Q: What does PET-OMat-S (machine-learned potential) give for Sr2BN2Br [R-3m]?
A: The cell volume V (hexagonal axes) is 400.4 Å³ and the number of formula units Z is 3.

Task: estimate the r2SCAN+U+rVV10 result for NiCo(OH)6 [P1].
Answer: unit cell volume 94.08 Å³ and number of formula units Z 1